Simulation summary

- rhombohedral LiGe3AsTe5 [R3m]: r2SCAN+rVV10 total spin moment 0.00 μB/formula unit
- orthorhombic MoWB2 [Pmc2_1]: r2SCAN magnetic moment 0.00 μB per formula unit
- triclinic Ni7VHf2 [P-1]: PBE total magnetization per formula unit 0.00 μB
- trigonal In7BiSb2Te6 [P3m1]: HSE06 total spin moment per formula unit 0.00 μB
- orthorhombic NbSF3 [Imm2]: r2SCAN+D4 magnetic moment per formula unit 0.00 μB
- Mg2HgPo3 [Fdd2]: r2SCAN net magnetic moment 0.00 μB per formula unit
- orthorhombic Mn2Mo3TiB4 [Amm2]: r2SCAN magnetic moment 0.00 μB per formula unit
- orthorhombic Co4TaB2 [Cmmm]: r2SCAN net moment per formula unit 5.48 μB